Simulation summary

Crystal & Symmetry & Theory & Result \\
\hline
HfTa2C & Cmmm & PBEsol & cell volume V (8 atoms) 125.4 Å³; volume per atom 15.68 Å³ \\
Ne2Tl2Ca7O8 & P-3m1 & r²SCAN+rVV10 & cell volume (19 atoms) 304.9 Å³ \\
tau-Co21Ti2B6 & - & r2SCAN & volume of the conventional unit cell (Z = 4) 1131 Å³ \\
CaMn2As2 & P-3m1 & PBE & conventional cell volume (Z = 1) 103.9 Å³; volume per atom 20.79 Å³ \\
Y3LaSe4 & Pm-3m & r²SCAN+rVV10 & cell volume V 198.9 Å³; number of atoms in the cell 8; volume per atom 24.86 Å³ \\
NbCuCs2Se4 & Fddd & PET-OMAD-S (machine-learned potential) & unit cell volume 2076 Å³; number of formula units Z 8 \\
CsAgZrTe3 & P21/m & r²SCAN+rVV10 & volume of the conventional unit cell 407.8 Å³; number of atoms in the cell 12; volume per atom 33.98 Å³ \\
Mo17IrS36 & Cm & HSE06+D3 & volume of the unit cell (Z = 2) 1806 Å³ \\
Ni2Pt7 & P-31m & r2SCAN & unit cell volume 131.0 Å³; number of formula units Z 1 \\
Pb2TiNbO6 & P4/mmm & PET-OMAD-S (machine-learned potential) & unit-cell volume (Z = 1) 126.7 Å³ \\
tetragonal Ba-122 & I4/mmm & PET-OMat-S (machine-learned potential) & volume of the conventional unit cell 201.4 Å³; number of formula units Z 2 \\
rubidium hexatitanate & C2/m & HSE06 & cell volume (84 atoms) 1305 Å³ \\